First-principles data

PtAg$_{3}$ in Pmmm | DFT-r2SCAN | elastic shear modulus: 37 GPa | Young's modulus E: 102 GPa
InBS$_{2}$ in R$\bar{3}$m | DFT-r2SCAN | elastic shear modulus: 11.0 GPa | Young's modulus E: 27.7 GPa | Poisson's coefficient ν: 0.27 | density: 3.77 g/cc | hydrostatic bulk modulus: 19.1 GPa | A^U: 4.1
AlTi2V2N3 in P63/mmc | DFT-r2SCAN | elastic shear modulus: 153 GPa | Young's modulus E: 370 GPa
NaAlPH in P63mc | r2SCAN+rVV10 | elastic shear modulus: 32 GPa | Young's modulus E: 78 GPa
Ni$_{7}$Pd$_{3}$ in C2/m | DFT-r2SCAN | elastic shear modulus: 80 GPa
CrPd$_{6}$Au$_{5}$ in P2/m | DFT-r2SCAN | elastic shear modulus: 38.0 GPa | Young's modulus E: 106 GPa | Poisson's coefficient ν: 0.39 | density: 14.5 g/cc | hydrostatic bulk modulus: 165 GPa | A^U: 2.6
Be$_{3}$(AsO$_{4}$)$_{2}$·2H$_{2}$O in C2/c | DFT-r2SCAN | elastic shear modulus: 33.5 GPa | Young's modulus E: 81.1 GPa | Poisson's coefficient ν: 0.21 | density: 3.02 g/cc | hydrostatic bulk modulus: 40.8 GPa | A^U: 1.7
Co$_{6}$RhPt in P$\bar{6}$m2 | DFT-r2SCAN | elastic shear modulus: 82.8 GPa | Young's modulus E: 222 GPa | Poisson's coefficient ν: 0.34 | density: 11.4 g/cc | hydrostatic bulk modulus: 229 GPa | A^U: 0.34
α-PdCl$_{2}$ | r2SCAN+rVV10 | elastic shear modulus: 10.5 GPa | Young's modulus E: 27.4 GPa | Poisson's coefficient ν: 0.30 | density: 4.37 g/cc | hydrostatic bulk modulus: 17.4 GPa | A^U: 7.0; vs measured: density = 4 g/cm³ (orthorhombic, 291 K)
GaS$_{2}$ in P$\bar{1}$ | r2SCAN+rVV10 | elastic shear modulus: 15.8 GPa | Young's modulus E: 39.3 GPa | Poisson's coefficient ν: 0.25 | density: 3.34 g/cc | hydrostatic bulk modulus: 19.1 GPa | A^U: 4.8
Ca$_{5}$PdIn$_{4}$ in P4/mmm | DFT-r2SCAN | elastic shear modulus: 20.4 GPa | Young's modulus E: 52.7 GPa | Poisson's coefficient ν: 0.29 | density: 4.75 g/cc | hydrostatic bulk modulus: 41.6 GPa | A^U: 1.8
Mg$_{3}$NiO$_{4}$ in Pm$\bar{3}$m | r2SCAN+U+rVV10 | elastic shear modulus: 131 GPa | Young's modulus E: 316 GPa
Rb$_{2}$UO$_{4}$ in I4/mmm | DFT-r2SCAN | elastic shear modulus: 26.9 GPa | Young's modulus E: 70.0 GPa | Poisson's coefficient ν: 0.30 | density: 5.92 g/cc | hydrostatic bulk modulus: 56.1 GPa | A^U: 3.0
Cu$_{2}$ZnAl$_{2}$ in Pmmn | DFT-r2SCAN | elastic shear modulus: 61.2 GPa | Young's modulus E: 156 GPa | Poisson's coefficient ν: 0.27 | density: 5.69 g/cc | hydrostatic bulk modulus: 114 GPa | A^U: 0.71
VTe$_{3}$ in P2$_{1}$/m | r2SCAN+rVV10 | elastic shear modulus: 12.4 GPa | Young's modulus E: 31.1 GPa | Poisson's coefficient ν: 0.26 | density: 6.45 g/cc | hydrostatic bulk modulus: 20.0 GPa | A^U: 2.2
Sc$_{2}$Hf$_{3}$N$_{4}$ in P$\bar{3}$m1 | DFT-PBEsol | elastic shear modulus: 129 GPa | Young's modulus E: 322 GPa
Bi3GaO6 in P21/c | DFT-r2SCAN | elastic shear modulus: 52.5 GPa | Young's modulus E: 140 GPa | Poisson's coefficient ν: 0.33 | density: 9.49 g/cc | hydrostatic bulk modulus: 140 GPa | A^U: 0.29
ordered Ga$_{0.5}$Al$_{0.5}$Bi in R3m | r2SCAN+rVV10 | elastic shear modulus: 25.4 GPa | Young's modulus E: 64.3 GPa | Poisson's coefficient ν: 0.27 | density: 6.74 g/cc | hydrostatic bulk modulus: 45.6 GPa | A^U: 0.55
Fe2NiPt in P4/mmm | DFT-r2SCAN | elastic shear modulus: 84 GPa | Young's modulus E: 221 GPa
AuSn$_{3}$Sb$_{2}$ in Immm | r2SCAN+rVV10 | elastic shear modulus: 23.8 GPa | Young's modulus E: 63.5 GPa | Poisson's coefficient ν: 0.33 | density: 8.59 g/cc | hydrostatic bulk modulus: 62.7 GPa | A^U: 2.2
Hf5N4 in P-3m1, no spin | DFT-r2SCAN | elastic shear modulus: 149 GPa | Young's modulus E: 372 GPa
Sc$_{2}$TaB$_{6}$ in P6/mmm | DFT-r2SCAN | elastic shear modulus: 245 GPa | Young's modulus E: 547 GPa | Poisson's coefficient ν: 0.12 | density: 6.49 g/cc | hydrostatic bulk modulus: 236 GPa | A^U: 0.11
Ag$_{2}$CrV$_{2}$S$_{6}$ in C2/m | DFT-r2SCAN | elastic shear modulus: 17.1 GPa | Young's modulus E: 46.7 GPa | Poisson's coefficient ν: 0.37 | density: 4.26 g/cc | hydrostatic bulk modulus: 57.0 GPa | A^U: 22
Na$_{3}$AgIn$_{2}$ in Fd$\bar{3}$m | DFT-r2SCAN | elastic shear modulus: 13.1 GPa | Young's modulus E: 33.3 GPa | Poisson's coefficient ν: 0.27 | density: 4.24 g/cc | hydrostatic bulk modulus: 24.6 GPa | A^U: 0.02